At the r²SCAN level, Co<sub>3</sub>HfB<sub>2</sub> [P6/mmm] shows a states at Fermi level with spin-orbit coupling of 0.33 per eV per atom and a cohesive energy with spin-orbit coupling of 5.87 eV/atom.

According to HSE06 + SOC, conduction electrons in Be<sub>2</sub>Rb<sub>2</sub>Si<sub>2</sub>O<sub>7</sub> [Pnn2] has a Seebeck coefficient at 600 K (doping 1e+18 per cm³) of -492 μV/K, a Seebeck coefficient at 600 K (doping 1e+19 per cm³) of -296 μV/K and a Seebeck coefficient at 600 K (doping 1e+20 per cm³) of -122 μV/K.

According to r²SCAN, AlSrSiN<sub>3</sub> [P2<sub>1</sub>] has a formation energy of -1.47 eV per atom.

At the r²SCAN level, Au<sub>2</sub>PdBa<sub>8</sub>N [Cmmm] shows a formation energy of -0.50 eV per atom.

At the r2SCAN+rVV10 level, NaPS<sub>2</sub> [Cc] shows a magnetic moment of 0.00 μB per atom.

According to r2SCAN+rVV10, Ba4BiPO [I4mm] has a bulk modulus of 38 GPa.

At the GGA-PBEsol level, Mn<sub>3</sub>MgSSe<sub>3</sub> [P3m1] shows a density of 3.928 g/cm³, a mean distance to the nearest neighbour of 2.478 Å, a lattice constant a of 4.116 Å, a lattice constant c of 13.20 Å and a mean distance from the Mn site to its 4 nearest neighbours of 2.492 Å.

According to HSE, Ti<sub>3</sub>HfN<sub>2</sub> [P4mm] (+1.5% uniaxial deformation along [001]) has a volume of 13.0 Å³ per atom.

Experiment gives Co2B (I4/mcm) a saturation moment per atom of 0.507 μB (printed per 3d atom). At the r²SCAN level, dicobalt boride (Co<sub>2</sub>B) [I4/mcm] shows a magnetic moment of 0.89 μB per atom.

At the DFT-LDA level, Ba4Mg3 [I4/mmm] shows a density of states within about 0.2 eV of the Fermi level of 0.766 states/eV per atom.

According to r²SCAN, wurtzite-derived Mg<sub>2</sub>PN<sub>3</sub> has a highest phonon frequency of 1124 cm-1, a highest longitudinal phonon frequency at gamma of 1124 cm-1, a mean phonon frequency of 509 cm-1, a Debye temperature of the mean phonon frequency of 977 K, a widest phonon gap of 92 cm-1 and a zero point energy of 94.7 meV/atom.

At the r²SCAN level, Cu<sub>3</sub>Ti<sub>2</sub> [P4/nmm] (remark: metallic, and in good metals electrons carry most of the heat) shows a bulk over shear modulus of 2.29, a longitudinal sound speed of 5.82 km/s, a transverse sound speed of 3.06 km/s, a mean sound speed of 3.42 km/s, a Debye temperature of 427 K and a minimum lattice thermal conductivity of 1.2 W/(m K).

At the GGA-PBEsol level, Sc3Zn4 [I4/mmm] shows a volume of 17.5 Å³ per atom.

According to a thermal average over PBEsol's bands (fitted to HSE06's), Sr<sub>3</sub>Si<sub>2</sub>As<sub>4</sub> [C2/c] (carriers: electrons) has an electrons' conductivity mass on HSE06's bands of 0.409 mₑ.

According to N12, PdRbCsCl<sub>4</sub> [Pmmm] has a static dielectric constant of 5.4.

At the r2SCAN+rVV10 level, C<sub>5</sub>H<sub>16</sub>N<sub>2</sub>O<sub>11</sub>S<sub>2</sub>U [P-1] shows a nearest neighbours (H–O) of 0.98 Å, a nearest neighbours (N–H) of 1.03 Å, a nearest neighbours (H–C) of 1.08 Å, a nearest neighbours (O–S) of 1.46 Å and a nearest neighbours (U–O) of 1.78 Å.

According to r2SCAN+rVV10, a (100)-oriented surface of AlTl<sub>2</sub>Ca<sub>7</sub>O<sub>2</sub> [Cmmm] has a work function of 3.05 eV.

According to r2SCAN+SOC, the (10-10) surface of CaIrSn [P-62m] (6.2 Å film) has a density of states within about 0.2 eV of the Fermi level of 0.324 states/eV per atom.

According to r²SCAN, InCa<sub>2</sub>SbO<sub>6</sub> [C2/m] has a gap slope with pressure of 64.1 meV/GPa, a calculated gap slope with log volume of -10.1 eV, a calculated least direct gap slope with log volume of -8.76 eV and a hydrostatic bulk modulus of 158 GPa.

At the r2SCAN+rVV10 level, ZnCaBr<sub>4</sub> [Cmcm] shows an energy above hull of 33 meV/atom, a cohesive energy of 3.26 eV/atom and a density of 3.87 g/cm³.

According to r2SCAN with HSE06 band edges, a V<sub>Ag</sub> center in AgLa<sub>2</sub>P<sub>2</sub>O [C2/m] has a transition level above valence band (0/-1) of 0.01 eV and a transition level below conduction band (0/-1) of 0.56 eV.

At the GGA-PBEsol level, In<sub>2</sub>AlY<sub>6</sub>Mg<sub>3</sub> [Immm] shows a bulk modulus of 57 GPa.

According to r2SCAN+rVV10 with HSE06 band edges, tetragonal Sr<sub>2</sub>TiO<sub>4</sub>(001) covered by tetragonal Mg<sub>2</sub>NF(001) has a valence offset (film less substrate) of 0.64 eV and a conduction offset (film less substrate) of 0.78 eV.

At the r2SCAN+U level, K<sub>5</sub>CuO<sub>4</sub> [P2<sub>1</sub>2<sub>1</sub>2<sub>1</sub>] shows a density of 2.34 g/cm³ and an energy above competing phases of 93 meV/atom.

At the r2SCAN and r2SCAN+rVV10 level, Tl5Nb2S4Br9 [Immm] (remark: has imaginary modes) shows an electronic permittivity of 5.19, a refractive index of 2.28, a birefringence of 0.158, a reflectance below the gap of 0.152, an electronic polarisability of 79.7 Å³ per formula unit and a highest polar longitudinal frequency of 579 cm-1.

According to r2SCANh, TiTeO4 [Pnna] has a formation energy of -2.14 eV per atom.

According to rev-vdW-DF2, Re<sub>4</sub>S<sub>2</sub>Se<sub>5</sub>Te [P3m1] has a formation energy of -0.11 eV per atom.

At the r2SCAN with HSE06 band edges level, an O<sub>N</sub> center in CaSr<sub>2</sub>BN<sub>3</sub> [P4/mmm] (1a site, fractional coordinates 0, 0, 0, growth limit where the defect forms most readily) (remark: further charges may be stable) shows a formation energy with Fermi level at valence band top (charge +1) of -1.04 eV.

According to r2SCAN+rVV10, tetragonal LiAlBr4 [I-4, #82] has a quadrupole coupling size (Al) of 0.297 MHz, a highest NQR line (Al) of 0.089 MHz, a field gradient Vzz (Br) of 27.2 ×10²¹ V/m², a field gradient's asymmetry (Br) of 0.34, a quadrupole coupling size (Br) of 203 MHz and a highest NQR line (Br) of 104 MHz.

According to PBE0, the (Be<sub>B</sub> + Mg<sub>B</sub>) complex in c-boron nitride has a transition level above valence band (0/-1) of 0.89 eV and a transition level above valence band (-1/-2) of 2.20 eV.

According to r2SCAN+rVV10, amorphous La59Hf41 oxynitride with 28% N (remark: a learned potential made the glass; this method failed its lab check; its conductivities tend to be low) has a Allen-Feldman thermal conductivity at 300 K of 0.732 W/(m K) and a thermal diffusivity at 300 K of 0.341 mm²/s.

According to DFT-LDA, AlGa<sub>3</sub>Ta<sub>4</sub> [Pmm2] has a density of states within about 0.2 eV of the Fermi level of 0.241 states/eV per atom.